Calculated properties

orthorhombic Ti₃Co₃RuAl (C222₁) by DFT (PBEsol) → conventional cell volume (Z = 4) 409.6 Å³
tetragonal Mn₉CoAl₁₀ (P4/m) by r2SCAN meta-GGA → unit cell volume 274.0 Å³, number of atoms in the cell 20, volume per atom 13.70 Å³